TiRuO<sub>4</sub> (Cmmm, no. 65)
functional: r2SCAN meta-GGA
energy above hull: 62 meV/atom
cohesive energy: 5.92 eV/atom
states at Fermi level: 0.10 per eV per atom
unenhanced Sommerfeld coefficient: 1.44 mJ/(mol K²)
density: 5.59 g/cm³

Ni<sub>2</sub>Al (Pnma, no. 62)
functional: r2SCAN meta-GGA
energy above hull: 16 meV/atom
cohesive energy: 4.80 eV/atom
states at Fermi level: 0.62 per eV per atom
unenhanced Sommerfeld coefficient: 4.41 mJ/(mol K²)
density: 7.12 g/cm³